formula & symmetry & case & method & remark & result \\
\hline
ZrWRh6 & P4/mmm & - & r2SCAN meta-GGA & - & K$_{0}$ 266 GPa \\
orthorhombic AlGeAs & Imm2, orthorhombic & - & HSE06 hybrid DFT & - & computed min. direct gap 1.99 eV; computed SOC-corrected band gap 1.25 eV \\
tetragonal zinc antimonite & P4$_{2}$/mbc, tetragonal & interstitial O, optimal growth conditions for forming the defect & r2SCAN with HSE06 band edges & further charges may be stable & defect formation enthalpy with the Fermi energy at midgap 1.88 eV \\
rhombohedral CoPd$_{2}$Ag & R-3m, rhombohedral & - & r2SCAN meta-GGA & - & computed band gap 0.00 eV \\
CsCuO (110)/CuInO$_{2}$ (01-12) junction & - & - & r2SCAN+rVV10 & - & work of separation (WoS) 0.727 J/m^2; shortest interatomic distance across the interface 2.26 Å; interface dipole -3.49 eV \\
Nb (110)–Al-terminated LiAlO$_{2}$ (101) interface & - & - & r2SCAN+rVV10 & - & interfacial distance 1.79 Å \\
orthorhombic Ba$_{2}$CrS$_{4}$ & Pnma, orthorhombic & - & r2SCAN+rVV10 & - & distance to the convex hull 25 meV/atom; cohesive energy per atom 4.71 eV/atom; crystallographic density D$_{x}$ 4.14 g/cc \\
Nb2Mo2CN2 & Imm2 & - & SevenNet-0 (machine-learned potential) & - & E$_{form}$ -0.56 eV/atom \\
Ba2RhP & R3m & - & r2SCAN+rVV10 & metallic, and in good metals electrons carry most of the heat & K/μ 3.84; longitudinal wave speed c$_{L}$ 2.49 km/s; transverse sound velocity 1.09 km/s; average sound speed v$_{avg}$ 1.24 km/s; Debye temperature θ$_{D}$ 113 K; minimum lattice thermal conductivity 0.25 W/m·K \\
orthorhombic Y$_{3}$ZnC$_{3}$ & Pmma, orthorhombic & - & r2SCAN+D4 & - & modulus of rigidity (G) 51 GPa; Young's modulus 128 GPa \\
trigonal Ba$_{3}$SrRu$_{2}$O$_{9}$ & P-3m1, trigonal & - & r2SCAN meta-GGA & - & √⟨u²⟩ per Cartesian component for Ba at 298 K 0.092 Å; √⟨u²⟩ per Cartesian component for Sr at 298 K 0.067 Å; √⟨u²⟩ per Cartesian component for Ru at 298 K 0.059 Å; √⟨u²⟩ per Cartesian component for O at 298 K 0.107 Å \\
LaZn3P3 & P63/m & - & r2SCAN meta-GGA & - & modulus of rigidity (G) 31.8 GPa; Young's modulus 81.5 GPa; Poisson ratio (ν) 0.28; crystallographic density D$_{x}$ 4.52 g/cc; inverse volume compressibility 55.9 GPa; universal elastic anisotropy index 2.1 \\
orthorhombic HfPtGa$_{2}$ & Cmcm, orthorhombic & - & r2SCAN meta-GGA & - & ε$_{2}$ at 0.5 eV excluding the intraband (Drude) term 26; ε$_{2}$ at 0.75 eV excluding the intraband (Drude) term 18; ε$_{2}$ at 1 eV excluding the intraband (Drude) term 20; ε$_{2}$ at 1.25 eV excluding the intraband (Drude) term 22; ε$_{2}$ at 1.5 eV excluding the intraband (Drude) term 30; ε$_{2}$ at 2 eV excluding the intraband (Drude) term 21 \\
WRh & P4/mmm & - & DFT-LDA & without LO-TO splitting & highest Γ-point phonon frequency 192 cm⁻¹ \\
Y2Sc4Si3O2 & I4/mmm & - & r2SCAN meta-GGA & - & EFG tensor eigenvalue V$_{zz}$ for O -0.19 ×10²¹ V/m²; electric field gradient asymmetry η at the oxygen nucleus 0.00; size of the O NMR quadrupolar coupling C$_{Q}$ 0.119 MHz; frequency of the uppermost O NQR line 0.036 MHz \\
tetragonal MnNi$_{6}$Sn & P4/mmm, tetragonal & - & DFT (PBEsol) & - & computed band gap 0.00 eV \\
orthorhombic Ba$_{6}$Mn$_{5}$O$_{16}$ & Cmce, orthorhombic & - & r2SCAN meta-GGA & - & magnetic transition temperature (MFA) 352 K \\
Li4OsH6 & R-3c & at 300 K & r2SCAN meta-GGA & - & median mean free path of heat carriers 18 nm; median group velocity v$_{g}$ of the heat carriers 2.6 km/s; median phonon lifetime (heat-carrying modes) 7.2 ps \\
tetragonal Cs$_{2}$TeCl$_{4}$IBr & I4mm, tetragonal & - & r2SCAN+D3(BJ)-ATM & - & E$_{form}$ -1.49 eV/atom \\
orthorhombic TiCoIrAl & Pmmm, orthorhombic & same cell size and shape as TiCoNiAl & PBEsol+DMFT & - & highest long-lived on-site d-electron moment in the paramagnetic (PM) phase 0.407 μ_B; largest instantaneous d-electron local moment 1.570 μ_B; QP mass enhancement 1.562 \\
orthorhombic CsLiHgSe$_{2}$ & Cmme, orthorhombic & Ga-on-Hg substitution, 1 in every 6 substituted & r2SCAN meta-GGA & - & length of lattice vector a 6.434 Å; lattice parameter b 14.99 Å; c lattice constant 6.388 Å; avg. dopant–NN distance (2 neighbors) 2.309 Å; relative variation of the volume per atom -0.122 % \\
orthorhombic MoNbS$_{4}$ & Amm2, orthorhombic & - & mBEEF & - & computed band gap 0.00 eV \\
MgCo3(P2O7)2 & P21/c & - & r2SCAN+U & - & distance to the convex hull 46 meV/atom; crystallographic density D$_{x}$ 3.87 g/cc \\
hexagonal ScNi$_{5}$ & P6/mmm, hexagonal & sheared by +4.5% between the [1-100] and [11-20] axes & DFT (PBEsol) & - & magnetic moment 0.21 μB/atom \\